Simulation summary

- Cs9Cr7O24 in No. 146: r2SCAN+U mean atomic volume 22 Å³/atom
- NaLiThTeO6 in No. 4: r2SCAN total magnetic moment per atom 0.0 μB/atom